DFT results

AuSnSe4 (space group C2/m, monoclinic) by r2SCAN+rVV10 -> ΔEf -0.2 eV/atom
Ni2InSe3 (space group P-3m1, trigonal) by r²SCAN -> ΔEf -0.4 eV/atom
Ta2MnB2 (space group P4/mbm, tetragonal) by r²SCAN -> ΔEf -0.7 eV/atom
NbRuAs (space group F-43m, cubic) by rSCAN -> ΔEf -0.6 eV/atom